Calculated properties

tetragonal IrGa4Al in I4/mcm, under biaxial strain of -2.4% in the (001) plane by r²SCAN => cell parameter a 6.282 Å, lattice constant c 9.787 Å, mass density 8.566 g/cm³, average distance from each atom to its closest neighbor 2.568 Å, minimum distance from Ir to its nearest neighbors 2.447 Å, maximum first-shell bond length around iridium 2.628 Å
orthorhombic Pt3As2 in Ibam by r²SCAN => imaginary part of the interband dielectric function at 3 eV 16, imaginary part of the interband dielectric function at 5 eV 9.3
orthorhombic ZnGa4 in Fmmm by r²SCAN => CIELAB lightness L* 96, color coordinate a* 1, CIE b* -1, CIE 1976 a,b chroma 2
tetragonal ytterbium oxybromide in P4/nmm, freestanding sheet, thickness 1 layer by r²SCAN+D4 => formation energy -2.77 eV/atom
monoclinic strontium molybdate in C2/m by r²SCAN => nearest-neighbour Mo–O distance 1.75 Å, nearest-neighbour Sr–O distance 2.41 Å
tetragonal La3GdCu2O8 in P4mm by r²SCAN => in-plane electron effective mass m*ab 0.52 mₑ
hcp Al in P63/mmc, +1.6% uniaxial strain along [0001] by vdW-DF3-opt1 (remark: without LO-TO splitting) => highest phonon wavenumber at q = 0 (without LO–TO splitting) 289 cm⁻¹
PrScGe in I4/mmm by r²SCAN => formation energy -0.83 eV/atom
tetragonal Zr8Zn in I4/mmm by r²SCAN => imaginary part of the interband dielectric function at 0.5 eV 118, imaginary part of the interband dielectric function at 0.75 eV 73, imaginary part of the interband dielectric function at 1 eV 59, imaginary part of the interband dielectric function at 1.25 eV 37, imaginary part of the interband dielectric function at 1.5 eV 27, imaginary part of the interband dielectric function at 2 eV 18
tetragonal Ti3WRu2 in P4/mmm by PET-MAD-S 1.6 (machine-learned potential) => frequency of the lowest Γ-point optical mode (negative values denote imaginary frequencies) 93.75 cm⁻¹
Zr3NiAs2 in Pnma by r²SCAN => volume 18.0 Å³/atom
monoclinic Ca2FePtO6 in P21/c by r²SCAN => net spin moment 0.00 Bohr magnetons per atom
monoclinic Ba2SiSe4 in P21/m by r²SCAN+rVV10 => energy above the convex hull 0.0 meV atom⁻¹, atomisation energy per atom 4.59 eV/atom, mass density 4.89 g/cm³; vs expt.: density 4.9 g/cm³ (monoclinic, calculated from X-ray cell)
rhombohedral Bi2MgHfO6 in R3 by HSE06 => computed minimum direct energy gap 4.34 eV, computed E_gap with SO coupling 3.81 eV, computed lowest direct bandgap including spin-orbit interaction 3.87 eV
monoclinic In3GaAlAs5 in Cm by PBEsol => shear modulus (VRH average) 31.37 GPa, VRH Young's modulus 80.29 GPa, νH 0.280, hardness (Vickers, empirical estimate) 4.736 GPa, polycrystalline P-wave velocity 4.425 km s⁻¹, vt (polycrystal) 2.447 km s⁻¹
cubic calcium fluoride in Fm-3m, fluorine–hydrogen defect pair (F_i–H_i) by r²SCAN => pair binding energy ((F_i-H_i)[+] from F_i[0] + H_i[+], energy cost of separating the pair) 0.18 eV, pair binding energy ((F_i-H_i)[0] from F_i[−] + H_i[+], energy cost of separating the pair) 1.48 eV, pair binding energy ((F_i-H_i)[2−] from F_i[−] + H_i[−], energy cost of separating the pair) -0.36 eV